Simulation summary

tetragonal BaNdCuO₂(BO₃) (P4bm, no. 100) was studied in r²SCAN+U, where its volume of the conventional unit cell equals 228.8 Å³, its number of atoms in the cell equals 18 and its volume per atom equals 12.71 Å³.
cubic TiCo₂Mn (Fm3̄m, no. 225) was studied in r2SCAN (remark: doubtful), where its volume of the conventional unit cell equals 200.1 Å³ and its number of formula units Z equals 4.